First-principles data

## BiSbTe₃ in P2₁/m, holes
HSE06+SOC results
maximum S²σ/τ at room temperature: 23 ×10¹⁰ W/(m K² s)
maximum S²σ/τ at 600 K: 37 ×10¹⁰ W/(m K² s)
maximum S²σ/τ at 900 K: 44 ×10¹⁰ W/(m K² s)

## colquiriite-type CaF₆LiNi
r2SCAN+U and PBEsol+U results
optical permittivity ε_opt: 2.61
lattice contribution to the static dielectric constant: 4.72
real part of the refractive index: 1.62
birefringence Δn: 0.024
reflectivity below the band gap: 0.055
electronic polarisability: 9.06 Å³ per formula unit

## indium gallium aluminum arsenide InGaAlAs₃ in P6₃mc
DFT (r2SCAN) results
hole effective mass (harmonic mean over directions): 0.164 mₑ

## intermetallic NbFe₄In in F-43m
r2SCAN+SOC results
orbital magnetic moment of niobium with spins along the a axis: -0.027 μB
orbital magnetic moment of iron with spins along the a axis: 0.048 μB
orbital magnetic moment of indium with spins along the a axis: 0.002 μB

## calcium titanium oxide Ca₂TiO₄ in Pnma
DFT (r2SCAN) results
valence-band separation Ev1 − Ev2: 0.00 eV

## orthorhombic Cl₂Pb (001) surface, terminated by Cl over Pb, from the bulk band edges
hybrid DFT (HSE06) results
surface ionization energy: 7.35 eV

## CoLuO₃ perovskite
r2SCAN+U results
5d orbital population per Lu atom (occupied states): 1.2
barycentre of the filled part of the Lu 5d band referenced to the valence band edge Ev: -3.34 eV
4f orbital population per Lu atom (occupied states): 14
barycentre of the filled part of the Lu 4f band referenced to the valence band edge Ev: -1.80 eV
3d orbital population per Co atom (occupied states): 7.2
barycentre of the filled part of the Co 3d band referenced to the valence band edge Ev: -2.22 eV

## diamond-cubic C, diffusion of interstitial Sb, q = 0, unpaired electrons: 1
DFT (r2SCAN) results
migration barrier in all three dimensions: 5.75 eV

## zinc indium telluride Zn₃In₂Te₆ in R3
r2SCAN+rVV10 shifted to the HSE06 gap results
calculated absorption onset relative to the band gap: 0.05 eV
direct absorption edge (α = 10 μm⁻¹): 2.60 eV
α_dir(589 nm): 2.9 per μm
ideal PCE at 0.5 μm absorber thickness (direct transitions only): 28.1 %

## intermetallic Ni₅Pd₂Pt₂ in C2/m
DFT (r2SCAN) results
on-site magnetic moment m_Pd: 0.29 μB
on-site magnetic moment m_Pt: 0.35 μB

## Ag₂BaS₃SeSi in Cm
HLE16 results
calculated band gap: 2.34 eV

## AuSb2 on Ge(001)
DFT (r2SCAN) results
interface energy per unit area: 0.45 J m-2

## cubic O₄SnW, Ga at the Sn position, 1 in every 4 substituted
rSCAN results
net spin magnetisation per cell: 1 μB
highest spin moment of any atom: 0.445 μB

## intermetallic SrIn in Cmcm
HSE12s results
density of electronic states g(E) within roughly 0.2 eV on either side of the Fermi level: 0.477 states/eV per atom
average Fermi velocity: 5.495 10⁵ m/s
shear modulus (VRH average): 18.23 GPa
Young's modulus (Voigt–Reuss–Hill average): 44.56 GPa
ΔE (vs. R-3m phase): -103.7 meV atom⁻¹
Poisson's ratio (Hill): 0.222

## sodium molybdenum oxide NaMo₃O₈ in Amm2
DFT (r2SCAN) results
theoretical density: 4.89 g/cm^3
decomposition energy (negative if stable): 55 meV atom⁻¹
cohesive energy of the solid: 5.49 eV per atom
DOS at EF: 0.24 per eV per atom

## intermetallic Ba₂Rh₂Ga in R-3m
SevenNet-0 (machine-learned potential) results
lowest ω_opt(Γ) (< 0 if imaginary): 33.72 1/cm

## Y2TeSe2 in Immm, (011) surface
r2SCAN+rVV10 results
surface ionization energy: 5.82 eV

## Ba₂Ca₂FSb₂ in I4/mmm
r2SCAN+rVV10 results
ΔHf: -1.86 eV per atom

## (NH4)2Nd2(CO3)(C2O4)3·2H2O in P-1
r2SCAN+rVV10 shifted to the HSE06 gap results
RI (long-wavelength limit): 1.64
optical permittivity ε_opt: 2.68
index of refraction at 589 nm: 1.65
long-wavelength Δn: 0.085
birefringence Δn at 589 nm: 0.090
Abbe value: 52

## intermetallic Pd₄AgGa in Cmmm
DFT (r2SCAN) results
average Bader charge of Pd: -0.18 e
average Bader charge of Ag: 0.08 e
average Bader charge of Ga: 0.66 e

## AgBiF₂S (100) surface in Cmcm, 5.7 Å thick film
HISS+SOC results
calculated min. direct gap: 3.747 eV

## rubidium americium oxide Rb₄AmO₄ in C2/m
r2SCAN+rVV10 results
calculated electronic band gap Eg with SOC included: 0.00 eV

## intermetallic Ca₅Au₃ (001) surface in I4/mcm, terminated by Au over 2 Ca and, on the other side, terminated by 2 Ca over CaAu₂
DFT (r2SCAN) results
average surface energy of the two slab faces: 0.58 J m-2
isotropic part of the mean tensile surface stress: -0.5 N/m

## orthorhombic PtO₂(010) grown on hexagonal WSe₂(0001)
r2SCAN+rVV10 results
W_sep: 0.429 J m-2
d_min (film–substrate): 2.81 Å
interface dipole (ID): 2.17 eV